Simulation summary

| Formula | Symmetry | Method | Result |
|---|---|---|---|
| Ga2CuY | #63 | r2SCAN meta-GGA | states at the Fermi level per eV per atom of its element (Y 4d) 0.72; states at the Fermi level per eV per atom of its element (Cu 3d) 0.12; states at the Fermi level per eV per atom of its element (Ga 4s) 0.025; states at the Fermi level per eV per atom of its element (Ga 4p) 0.37 |
| CrMoB | #51 | r2SCAN meta-GGA | states at the Fermi level per eV per atom of its element (Mo 4d) 0.35; states at the Fermi level per eV per atom of its element (Cr 3d) 0.86; states at the Fermi level per eV per atom of its element (B 2p) 0.069 |
| Al9Ni3Dy | #155 | r2SCAN meta-GGA | states at the Fermi level per eV per atom of its element (Dy 5d) 0.41; states at the Fermi level per eV per atom of its element (Ni 3d) 0.15; states at the Fermi level per eV per atom of its element (Al 3p) 0.12 |
| Pt5Cu4Al | P4/mmm | r2SCAN meta-GGA | states at the Fermi level per eV per atom of its element (Pt 5d) 0.53; states at the Fermi level per eV per atom of its element (Cu 3d) 0.30; states at the Fermi level per eV per atom of its element (Al 3p) 0.19 |
| Sn3PdY4 | #25 | r2SCAN meta-GGA | states at the Fermi level per eV per atom of its element (Y 4d) 0.78; states at the Fermi level per eV per atom of its element (Pd 4d) 0.14; states at the Fermi level per eV per atom of its element (Sn 5s) 0.011; states at the Fermi level per eV per atom of its element (Sn 5p) 0.39 |
| Zn5Ir7B3 | #51 | r2SCAN meta-GGA | states at the Fermi level per eV per atom of its element (Ir 5d) 0.37; states at the Fermi level per eV per atom of its element (Zn 3d) 0.014; states at the Fermi level per eV per atom of its element (B 2p) 0.13 |
| Au2NpSi2 | #139 | r2SCAN meta-GGA | states at the Fermi level per eV per atom of its element (Np 6d) 0.31; states at the Fermi level per eV per atom of its element (Np 5f) 0.29; states at the Fermi level per eV per atom of its element (Au 5d) 0.067; states at the Fermi level per eV per atom of its element (Si 3p) 0.19 |
| Y2TiRh4As3 | P-4m2 | r2SCAN meta-GGA | states at the Fermi level per eV per atom of its element (Y 4d) 0.67; states at the Fermi level per eV per atom of its element (Ti 3d) 1.26; states at the Fermi level per eV per atom of its element (Rh 4d) 0.42; states at the Fermi level per eV per atom of its element (As 4s) 0.017; states at the Fermi level per eV per atom of its element (As 4p) 0.29 |
| Ga6NiMgCa2 | #164 | r2SCAN meta-GGA | states at the Fermi level per eV per atom of its element (Ca 3d) 0.38; states at the Fermi level per eV per atom of its element (Ni 3d) 0.38; states at the Fermi level per eV per atom of its element (Ga 4s) 0.055; states at the Fermi level per eV per atom of its element (Ga 4p) 0.34 |
| InAg3Ba3 | #63 | r2SCAN meta-GGA | states at the Fermi level per eV per atom of its element (Ba 5d) 0.90; states at the Fermi level per eV per atom of its element (Ag 4d) 0.040; states at the Fermi level per eV per atom of its element (In 5s) 0.031; states at the Fermi level per eV per atom of its element (In 5p) 1.15 |
| GaAg4 | #87 | r2SCAN meta-GGA | states at the Fermi level per eV per atom of its element (Ag 4d) 0.046; states at the Fermi level per eV per atom of its element (Ga 4s) 0.12; states at the Fermi level per eV per atom of its element (Ga 4p) 0.51 |
| Ba2Ag5Ga4 | Fmmm | r2SCAN meta-GGA | states at the Fermi level per eV per atom of its element (Ba 5d) 0.80; states at the Fermi level per eV per atom of its element (Ag 4d) 0.060; states at the Fermi level per eV per atom of its element (Ga 4s) 0.066; states at the Fermi level per eV per atom of its element (Ga 4p) 0.68 |